First-principles data

- trigonal ordered Hg0.8Cd0.2Te (P3m1), Cd/Hg site exchange, charge: 0: r²SCAN+rVV10 site-exchange energy for two neighboring atoms 0.00 eV
- monoclinic Ca2B2O5 (P21/c), B/Ca site exchange, charge: 0: r²SCAN (remark: ends as another defect, in which an exchanged atom lies far from the site that it was given) site-exchange energy for two neighboring atoms 4.31 eV
- orthorhombic CaPd5P2 (Immm), Ca/Pd site exchange, charge: 0: r²SCAN (remark: ends as another defect, in which an exchanged atom lies far from the site that it was given) site-exchange energy for two neighboring atoms 2.28 eV
- orthorhombic Sc3Ni2Si3 (Cmcm), Ni/Si site exchange, charge: 0: r²SCAN site-exchange energy for two neighboring atoms 1.62 eV